PdPt2Cu6 in R-3m
functional: DFT-r2SCAN
Pd 4d partial density of states at the Fermi level per eV per Pd atom: 0.34
Pt 5d partial density of states at the Fermi level per eV per Pt atom: 0.42
Cu 3d partial density of states at the Fermi level per eV per Cu atom: 0.14

Zr2MoB2 in P4/mbm
functional: DFT-r2SCAN
Zr 4d partial density of states at the Fermi level per eV per Zr atom: 0.43
Mo 4d partial density of states at the Fermi level per eV per Mo atom: 1.11
B 2p partial density of states at the Fermi level per eV per B atom: 0.23

Y3Fe2 in P4/mbm
functional: DFT-r2SCAN
Y 4d partial density of states at the Fermi level per eV per Y atom: 0.84
Fe 3d partial density of states at the Fermi level per eV per Fe atom: 0.94

Ce2HfVN5 in Cmc2_1
functional: DFT-r2SCAN
Ce 5d partial density of states at the Fermi level per eV per Ce atom: 0.18
Ce 4f partial density of states at the Fermi level per eV per Ce atom: 1.51
Hf 5d partial density of states at the Fermi level per eV per Hf atom: 0.17
V 3d partial density of states at the Fermi level per eV per V atom: 0.59
N 2p partial density of states at the Fermi level per eV per N atom: 0.049

Zr3Cu9Al2 in Immm
functional: DFT-r2SCAN
Zr 4d partial density of states at the Fermi level per eV per Zr atom: 1.54
Cu 3d partial density of states at the Fermi level per eV per Cu atom: 0.14
Al 3p partial density of states at the Fermi level per eV per Al atom: 0.50

Ti2NbPt3 in Imma
functional: DFT-r2SCAN
Ti 3d partial density of states at the Fermi level per eV per Ti atom: 0.95
Nb 4d partial density of states at the Fermi level per eV per Nb atom: 0.85
Pt 5d partial density of states at the Fermi level per eV per Pt atom: 0.27

CaY2Au4Zn in R-3m
functional: DFT-r2SCAN
Ca 3d partial density of states at the Fermi level per eV per Ca atom: 0.35
Y 4d partial density of states at the Fermi level per eV per Y atom: 0.82
Au 5d partial density of states at the Fermi level per eV per Au atom: 0.062
Zn 3d partial density of states at the Fermi level per eV per Zn atom: 0.005

Ca8Al3 in P-1
functional: DFT-r2SCAN
Ca 3d partial density of states at the Fermi level per eV per Ca atom: 0.29
Al 3p partial density of states at the Fermi level per eV per Al atom: 0.18

SrRh2P4 in I4/mmm
functional: DFT-r2SCAN
Sr 4d partial density of states at the Fermi level per eV per Sr atom: 0.27
Rh 4d partial density of states at the Fermi level per eV per Rh atom: 0.57
P 3p partial density of states at the Fermi level per eV per P atom: 0.20

Mg3In5 in Cm
functional: DFT-r2SCAN
In 5s partial density of states at the Fermi level per eV per In atom: 0.11
In 5p partial density of states at the Fermi level per eV per In atom: 0.39

Sc4Rh3 in R-3m
functional: DFT-r2SCAN
Sc 3d partial density of states at the Fermi level per eV per Sc atom: 0.68
Rh 4d partial density of states at the Fermi level per eV per Rh atom: 0.12

BaAg8In4 in I4/mmm
functional: DFT-r2SCAN
Ba 5d partial density of states at the Fermi level per eV per Ba atom: 0.69
Ag 4d partial density of states at the Fermi level per eV per Ag atom: 0.046
In 5s partial density of states at the Fermi level per eV per In atom: 0.090
In 5p partial density of states at the Fermi level per eV per In atom: 0.47